Calculated properties

trigonal ordered Cd0.2Zn0.8Te [P3m1, no. 156] / r2SCAN+rVV10 / rigidity modulus: 21.3 GPa / Young's modulus of elasticity: 55.9 GPa / Poisson's ratio ν: 0.31 / density ρ: 5.73 g/cm3 / bulk modulus under hydrostatic loading: 49.3 GPa / A^U: 0.31
cubic GaIrTaLi [F-43m, no. 216] / r2SCAN+rVV10 / rigidity modulus: 96 GPa / Young's modulus of elasticity: 248 GPa
tetragonal Ga2TiHf2 [P4/mbm, no. 127] / DFT (r2SCAN) / rigidity modulus: 86.2 GPa / Young's modulus of elasticity: 211 GPa / Poisson's ratio ν: 0.22 / density ρ: 9.82 g/cm3 / bulk modulus under hydrostatic loading: 128 GPa / A^U: 0.48
trigonal In3Y9N2 [P-3m1, no. 164] / r2SCAN+rVV10 / rigidity modulus: 45 GPa / Young's modulus of elasticity: 113 GPa
orthorhombic GaZn2La6 [Fmmm, no. 69] / DFT (r2SCAN) / rigidity modulus: 22.6 GPa / Young's modulus of elasticity: 56.3 GPa / Poisson's ratio ν: 0.25 / density ρ: 6.26 g/cm3 / bulk modulus under hydrostatic loading: 36.5 GPa / A^U: 0.54
orthorhombic ScLa3S6 [Pnnm, no. 58] / DFT (r2SCAN) / rigidity modulus: 37.8 GPa / Young's modulus of elasticity: 97.1 GPa / Poisson's ratio ν: 0.29 / density ρ: 4.58 g/cm3 / bulk modulus under hydrostatic loading: 75.3 GPa / A^U: 0.15
cubic RuIn6Si2O8 [Fm-3m, no. 225] / DFT (r2SCAN) / rigidity modulus: 42 GPa / Young's modulus of elasticity: 112 GPa
orthorhombic W4V5S [Amm2, no. 38] / DFT-PBEsol / rigidity modulus: 110 GPa / Young's modulus of elasticity: 287 GPa